Computed values

[r²SCAN] BaZn2(BO3)2 [#19]: energy above hull = 5 meV/atom, cohesive energy = 5.56 eV/atom, density = 4.61 g/cm³